Task: estimate the SCAN result for wurtzite HgS.
Answer: unit cell volume 103.4 Å³ and number of formula units Z 2

Task: estimate the revPBE+D3(BJ) result for AlCuSSe [R3m].
Answer: unit cell volume (hexagonal axes) 233.0 Å³ and number of atoms in the cell 12

Task: estimate the DFT (PBE) result for AgCo2Ni [P4/mmm].
Answer: unit cell volume (4 atoms) 50.53 Å³

Q: What does DFT (LDA) give for Si2Th [P6/mmm]?
A: The unit cell volume (3 atoms) is 59.14 Å³.

Q: What does optB88-vdW give for Ag2AlBS4 [I-4]?
A: The unit cell volume is 308.7 Å³, the number of formula units Z is 2 and the volume per atom is 19.29 Å³.

Task: estimate the rev-vdW-DF2 result for BiGaSe2Te [P3m1].
Answer: unit cell volume 406.0 Å³ and number of formula units Z 3

Task: estimate the r2SCAN+rVV10 result for CGe2Nb2Th [P4/mmm].
Answer: unit cell volume (6 atoms) 106.3 Å³

Q: What does DFT (PBEsol) give for Co3CuTaW [R3m]?
A: The unit cell volume (hexagonal axes, 18 atoms) is 218.5 Å³.